formula  symmetry  system  functional  result
AgTi2  I4/mmm  -  GGA-PBEsol  cell volume per atom 16.5 Å³ per atom
In6TeSSe4  Cm  isolated sheet, 1 layer  SevenNet-l3i5+D3(BJ) (machine-learned potential)  cleavage energy Ecl 0.26 J/m^2